Within DFT-PBEsol, KNa2BN2 (I4/mmm) (remark: without LO-TO splitting) is found to have a highest optical phonon frequency at Γ of 1667 1/cm.
Within DFT-r2SCAN, NaAgZrSe3 (P21/m) is found to have an energy above the convex hull of 16 meV per atom, a cohesive energy E_c of 4.06 eV/atom and a density ρ of 5.34 g/cm3.
Within EAM (force field), CuAl (Pm-3m) (+1.6% biaxial strain in the (001) plane) is found to have a lowest optical phonon frequency at Γ (imaginary shown as negative) of 365.9 1/cm.
NiAuSn6 (R-3) was studied in DFT-r2SCAN, where its nearest-neighbour Ni–Sn distance equals 2.53 Å and its nearest-neighbour Au–Sn distance equals 2.82 Å.
ZnGa4P4S (R3m) was studied in r2SCAN+rVV10, where its formation energy equals -0.6 eV/atom.
Within r2SCAN+rVV10 with HSE06 band edges, F at the I position in Nb3TeI7 (P3m1) (Wyckoff 3d, x = 0.83, y = 0.17, z = 0.74, chemical potentials from the competing phases the host would decompose into) is found to have a charge-state +1 formation energy (E_F at the VB maximum) of 0.39 eV and a charge-state 0 formation energy (E_F at the VB maximum) of 0.65 eV.
MgWRu2 (Fm-3m) was studied in DFT-r2SCAN, where its B_0 equals 246 GPa.
C8H4FN3O3 (P-1) was studied in r2SCAN+rVV10, where its conduction-band effective mass equals 6.60 m_e.